Calculated properties

[r2SCAN] Ag2Pd4La in I4/mmm, No. 139: stiffness matrix element C11 = 154 GPa, stiffness matrix element C12 = 123 GPa, stiffness matrix element C13 = 92.8 GPa, stiffness matrix element C33 = 175 GPa, stiffness matrix element C44 = 30.7 GPa, stiffness matrix element C66 = 46.7 GPa
[r2SCAN+rVV10] WP4O13 in P-1, No. 2: stiffness matrix element C11 = 157 GPa, stiffness matrix element C12 = 42.2 GPa, stiffness matrix element C13 = 8.4 GPa, stiffness matrix element C22 = 99.5 GPa, stiffness matrix element C23 = -1.2 GPa, stiffness matrix element C33 = 36.7 GPa
[r2SCAN] V2Se3 in P-1: stiffness matrix element C45 = 1.8 GPa, stiffness matrix element C46 = 3.5 GPa, stiffness matrix element C56 = -1.3 GPa
[r2SCAN] Al5RuZr in P4/mmm, No. 123: stiffness matrix element C11 = 233 GPa, stiffness matrix element C12 = 48.1 GPa, stiffness matrix element C13 = 72.9 GPa, stiffness matrix element C33 = 240 GPa, stiffness matrix element C44 = 81.5 GPa, stiffness matrix element C66 = 61.0 GPa
[r2SCAN] CoNi4 in R-3m: stiffness matrix element C11 = 403 GPa, stiffness matrix element C12 = 150 GPa, stiffness matrix element C13 = 117 GPa, stiffness matrix element C33 = 415 GPa, stiffness matrix element C44 = 85.2 GPa, stiffness matrix element C14 = -37.8 GPa
[r2SCAN] Co4La5 in C2/m, No. 12: stiffness matrix element C44 = 14.4 GPa, stiffness matrix element C55 = 20.6 GPa, stiffness matrix element C66 = 17.2 GPa, stiffness matrix element C15 = 0.0 GPa, stiffness matrix element C25 = 3.1 GPa, stiffness matrix element C35 = -6.5 GPa
[r2SCAN] NiCoY2Ge4 in Amm2, No. 38: stiffness matrix element C44 = 44.2 GPa, stiffness matrix element C55 = 57.2 GPa, stiffness matrix element C66 = 44.0 GPa
[r2SCAN+rVV10] MgSe in I4/m (remark: elastically unstable): stiffness matrix element C11 = 53.4 GPa, stiffness matrix element C12 = 37.2 GPa, stiffness matrix element C13 = 24.6 GPa, stiffness matrix element C33 = 51.4 GPa, stiffness matrix element C44 = 10.3 GPa, stiffness matrix element C66 = -1.0 GPa
[r2SCAN] ScPt5 in Cmmm: stiffness matrix element C44 = 101 GPa, stiffness matrix element C55 = 115 GPa, stiffness matrix element C66 = 108 GPa
[r2SCAN] InNb4C2As in P-6m2, No. 187: stiffness matrix element C11 = 300 GPa, stiffness matrix element C12 = 81.6 GPa, stiffness matrix element C13 = 150 GPa, stiffness matrix element C33 = 290 GPa, stiffness matrix element C44 = 131 GPa
[r2SCAN] NbRhB3 in Cmcm: stiffness matrix element C11 = 497 GPa, stiffness matrix element C12 = 186 GPa, stiffness matrix element C13 = 198 GPa, stiffness matrix element C22 = 602 GPa, stiffness matrix element C23 = 173 GPa, stiffness matrix element C33 = 531 GPa
[r2SCAN+rVV10] KHC4O4F2 in Pbcm: stiffness matrix element C44 = 7.2 GPa, stiffness matrix element C55 = 3.9 GPa, stiffness matrix element C66 = 22.6 GPa
[r2SCAN+rVV10] ScCuTe2 in C2/m, No. 12: stiffness matrix element C46 = -7.2 GPa
[r2SCAN] SrMgRuGa2 in P4/mmm: stiffness matrix element C11 = 218 GPa, stiffness matrix element C12 = 12.4 GPa, stiffness matrix element C13 = 2.8 GPa, stiffness matrix element C33 = 172 GPa, stiffness matrix element C44 = 6.7 GPa, stiffness matrix element C66 = 10.5 GPa
[r2SCAN] Ag4YSi2 in Cmmm, No. 65: stiffness matrix element C44 = 53.9 GPa, stiffness matrix element C55 = 50.3 GPa, stiffness matrix element C66 = 47.7 GPa
[r2SCAN] CoHoSi2 in Cmcm, No. 63: stiffness matrix element C11 = 204 GPa, stiffness matrix element C12 = 92.7 GPa, stiffness matrix element C13 = 71.3 GPa, stiffness matrix element C22 = 233 GPa, stiffness matrix element C23 = 119 GPa, stiffness matrix element C33 = 238 GPa
[r2SCAN] Mn3TaTi2 in P4/mmm, No. 123: stiffness matrix element C11 = 307 GPa, stiffness matrix element C12 = 54.4 GPa, stiffness matrix element C13 = 64.9 GPa, stiffness matrix element C33 = 261 GPa, stiffness matrix element C44 = 68.1 GPa, stiffness matrix element C66 = 66.6 GPa
[r2SCAN] Sr2NiAs2 in C2/m: stiffness matrix element C44 = 30.5 GPa, stiffness matrix element C55 = 43.4 GPa, stiffness matrix element C66 = 27.9 GPa, stiffness matrix element C15 = -6.9 GPa, stiffness matrix element C25 = 2.0 GPa, stiffness matrix element C35 = -4.4 GPa
[r2SCAN] GaFeMn2N in C2/m, No. 12: stiffness matrix element C46 = 9.6 GPa
[r2SCAN] Pd2MgY2 in P4/mbm, No. 127: stiffness matrix element C11 = 103 GPa, stiffness matrix element C12 = 65.6 GPa, stiffness matrix element C13 = 70.4 GPa, stiffness matrix element C33 = 109 GPa, stiffness matrix element C44 = 34.7 GPa, stiffness matrix element C66 = 35.5 GPa
[r2SCAN] Sn8PdLa4 in Pmm2, No. 25: stiffness matrix element C44 = 36.4 GPa, stiffness matrix element C55 = 37.6 GPa, stiffness matrix element C66 = 46.7 GPa
[r2SCAN] AlMnCu2 Heusler alloy in Fm-3m, No. 225: stiffness matrix element C11 = 153 GPa, stiffness matrix element C12 = 121 GPa, stiffness matrix element C44 = 113 GPa [experimental value: C11 135.3 GPa (bcc, 298 K), C12 97.3 GPa (bcc, 298 K), C44 94 GPa (bcc, 298 K)]
[r2SCAN] PdIrMg4La2 in Amm2, No. 38: stiffness matrix element C44 = 19.8 GPa, stiffness matrix element C55 = 33.0 GPa, stiffness matrix element C66 = 51.3 GPa
[r2SCAN+U] Fe9Ca4O17 in P1, No. 1: stiffness matrix element C44 = 49.4 GPa, stiffness matrix element C55 = 48.4 GPa, stiffness matrix element C66 = 58.2 GPa, stiffness matrix element C14 = 0.1 GPa, stiffness matrix element C15 = 0.6 GPa, stiffness matrix element C16 = 1.6 GPa
[r2SCAN+rVV10] AgYCaTe3 in Pnma, No. 62: stiffness matrix element C11 = 65.1 GPa, stiffness matrix element C12 = 24.1 GPa, stiffness matrix element C13 = 26.4 GPa, stiffness matrix element C22 = 88.2 GPa, stiffness matrix element C23 = 26.2 GPa, stiffness matrix element C33 = 63.8 GPa
[r2SCAN] Ag2Mg4Ba in R-3m, No. 166: stiffness matrix element C11 = 73.7 GPa, stiffness matrix element C12 = 30.7 GPa, stiffness matrix element C13 = 15.4 GPa, stiffness matrix element C33 = 59.8 GPa, stiffness matrix element C44 = 9.3 GPa, stiffness matrix element C14 = 3.7 GPa
[r2SCAN+rVV10] Au6K4S5 in P-62c, No. 190: stiffness matrix element C11 = 37.3 GPa, stiffness matrix element C12 = 21.4 GPa, stiffness matrix element C13 = 22.1 GPa, stiffness matrix element C33 = 37.7 GPa, stiffness matrix element C44 = 12.3 GPa
[r2SCAN] AgCu3Sr2Ge4 in P-4m2, No. 115: stiffness matrix element C11 = 122 GPa, stiffness matrix element C12 = 41.5 GPa, stiffness matrix element C13 = 61.0 GPa, stiffness matrix element C33 = 124 GPa, stiffness matrix element C44 = 41.7 GPa, stiffness matrix element C66 = 33.0 GPa
[r2SCAN+U] MnLaF5 in C2/c, No. 15: stiffness matrix element C44 = 26.3 GPa, stiffness matrix element C55 = 49.4 GPa, stiffness matrix element C66 = 12.5 GPa, stiffness matrix element C15 = 52.3 GPa, stiffness matrix element C25 = -17.2 GPa, stiffness matrix element C35 = -17.0 GPa
[r2SCAN] Zn3Rh2Ni2 in C2/m, No. 12: stiffness matrix element C44 = 85.5 GPa, stiffness matrix element C55 = 47.4 GPa, stiffness matrix element C66 = 85.4 GPa, stiffness matrix element C15 = -49.4 GPa, stiffness matrix element C25 = 15.6 GPa, stiffness matrix element C35 = 28.2 GPa
[r2SCAN] Ir2Y5 in C2/c, No. 15: stiffness matrix element C46 = -6.3 GPa
[r2SCAN+U] CrMnMg6O8 in P4/mmm, No. 123: stiffness matrix element C11 = 261 GPa, stiffness matrix element C12 = 113 GPa, stiffness matrix element C13 = 111 GPa, stiffness matrix element C33 = 309 GPa, stiffness matrix element C44 = 129 GPa, stiffness matrix element C66 = 121 GPa